Computed values

Experimentally, Rb2S (antifluorite, Fm-3m) has a cohesive energy of 189 kcal/mol. At the AFQMC on cohesion (with the RPA's size correction) level, anti-PbCl2-type rubidium sulfide shows an AFQMC cohesive energy of 2.71 eV/atom and a relative correlation contribution to the cohesive energy of 38 %.